First-principles data

* Ge–S glass (37 at.% Ge and 63 at.% S): r2SCAN+D3 (remark: a learned potential made the glass) energy of formation per atom -0.270 eV per atom
* Ga2AlPAs2 (P3m1): PET-OMat-S (machine-learned potential) Voigt–Reuss–Hill shear modulus 41.42 GPa, Young's modulus E in the Hill approximation 102.9 GPa, C11 129.7 GPa, C12 39.40 GPa, C13 30.55 GPa, C33 137.9 GPa
* strontium palladium phosphide (SrPd4P2) (P42/mnm): DFT-r2SCAN electron-phonon resistivity at 300 K 50.0 uOhm cm
* sodium indium chloride (Na3InCl6) (P-31c), mobile electrons: r2SCAN + spin-orbit coupling Seebeck coefficient at 600 K and a carrier concentration of 1e+18 cm⁻³ -551 μV K⁻¹, Seebeck coefficient at 600 K and a carrier concentration of 1e+19 cm⁻³ -354 μV K⁻¹, Seebeck coefficient at 600 K and a carrier concentration of 1e+20 cm⁻³ -166 μV K⁻¹
* manganese germanide (MnGe2) (I4/mcm), (1 0 1) face: DFT-r2SCAN vacuum work function 4.42 eV
* sodium bismuth cadmium fluoride (NaBiCd2F8) (I4/mmm): DFT-HSE06 calculated E_gap 5.62 eV
* Ca(PF6)2 (P-4m2): r2SCAN+rVV10 hull distance 21 meV atom⁻¹, cohesive energy per atom 4.45 eV per atom, ρ 2.88 g/cm³
* cesium gold iodide (CsAuI2) (C2/m): r2SCAN+rVV10 ΔEf -0.86 eV per atom
* ordered Mg0.5Cd0.5SiSb2 (I-4): DFT-PBEsol atomic volume 29.8 Å^3/atom
* FrCm2Cl8 (Cmmm): r2SCAN+rVV10 magnitude of the Cm spin magnetic moment with spin-orbit coupling 6.52 μB, net spin magnetisation including spin-orbit coupling 0.06 μB per formula unit
* rubidium cerium yttrium sulfide (Rb2CeY2S6) (C2/m): r2SCAN+rVV10 shortest Ce–S distance 2.73 Å, shortest Y–S distance 2.74 Å, shortest Rb–S distance 3.33 Å
* Sc4As3Se(1 1 0) (Cmmm), terminated by half a layer of AsSe over 2 Sc: DFT-r2SCAN vacuum work function 4.85 eV